DFT results

| Compound | Symmetry | Case | Functional | off-diagonal fraction κ_OD/κ_L at 300 K (phonon Boltzmann transport, MLFF) [%] | Four-phonon scattering fraction for heat-carrying phonons at 300 K (BTE, MLIP) [%] | Phonon mean-free-path at a normalised accumulated thermal conductivity of 0.5 at 300 K (Peierls–Boltzmann equation, ML interatomic potential) [nm] |
|---|---|---|---|---|---|---|
| GaCsO₂ | I4̄2d | temperature: 300 | Boltzmann equation in PET-MAD, on a structure that the potential relaxed and DFT didn't | 27 | 27 | 1.7 |
| Be₂CuBS₄ | I4̄2m | temperature: 300 | Boltzmann equation in PET-MAD, on a structure that the potential relaxed and DFT didn't | 1 | 8 | 167.1 |